Calculated properties

Zr$_{6}$Al$_{2}$GaC$_{3}$ (C2/m), -3% biaxial strain in the (001) plane, other dimensions held by GGA-PBEsol => lowest optical phonon at the zone centre (negative if imaginary) 101.1 cm⁻¹
In$_{6}$WO$_{12}$ (R-3), +3% biaxial strain in the (0001) plane by r²SCAN => lowest optical phonon at the zone centre (negative if imaginary) 68.28 cm⁻¹, mean electronic relative permittivity 4.891, long-wavelength refractive index (mean over directions) 2.212, birefringence (extraordinary less ordinary index) -0.053
ZnHgBi$_{2}$As$_{2}$ (Pm) by GGA-PBEsol => lowest optical phonon at the zone centre (negative if imaginary) 23.98 cm⁻¹
Ag$_{2}$CdGeS$_{2}$Te$_{2}$ (Fmm2) by HSE => lowest optical phonon at the zone centre (negative if imaginary) 29.55 cm⁻¹